## rubidium cerium actinium sulfide Rb$_4$CeAc$_3$S$_8$ (R-3m, #166)
r²SCAN+rVV10 results
magnetisation μ$_{0M}$: 0.023 T

## CoAsO4 (Imma)
HSE06 results
calculated direct band gap: 4.53 eV
calculated band gap in the presence of spin-orbit coupling: 4.19 eV